First-principles data

- Ca2Mg9Sr in No. 166: r²SCAN states at the Fermi level 0.61 per eV per atom
- AgAl4Ba2Ga3 in No. 115: r²SCAN states at the Fermi level 0.35 per eV per atom
- Ba2Sn3Ge2 in C2/m: r²SCAN states at the Fermi level 0.30 per eV per atom
- Ca2AuGa5 in Cmcm: r²SCAN states at the Fermi level 0.32 per eV per atom
- AgCl3Na in No. 167: r²SCAN states at the Fermi level 0.33 per eV per atom
- ClCu6InO8 in No. 225: r²SCAN states at the Fermi level 0.14 per eV per atom
- SrC8 in Fddd: r²SCAN states at the Fermi level 0.19 per eV per atom
- CdHgSe2 in No. 160: r²SCAN+rVV10 states at the Fermi level 0.002 per eV per atom
- CrIrRh in No. 107: r²SCAN states at the Fermi level 0.85 per eV per atom
- Cu2PtSc6 in No. 71: r²SCAN states at the Fermi level 0.85 per eV per atom
- AlCo5 in No. 12: r²SCAN states at the Fermi level 0.86 per eV per atom
- Ga2Mg3Sn in No. 123: r²SCAN states at the Fermi level 0.35 per eV per atom
- Nb3S3Se in No. 176: r²SCAN states at the Fermi level 0.44 per eV per atom
- As4HfNiPd3Zr2 in No. 6: r²SCAN states at the Fermi level 0.13 per eV per atom
- HLuPb in No. 187: r²SCAN states at the Fermi level 0.20 per eV per atom
- GaNiTi in No. 194: r²SCAN states at the Fermi level 0.47 per eV per atom